KCN (space group Pmmn) by SCAN (remark: in the model cell's axes, which needn't be the real crystal's) => C11 28.3 GPa, C12 3.4 GPa, C13 20.9 GPa, C33 42.9 GPa, C44 3.5 GPa, C66 4.6 GPa
MgIn2VO6 (space group P1) by r2SCAN+U => distance to the convex hull 65 meV per atom, mass per unit volume 5.92 g/cm^3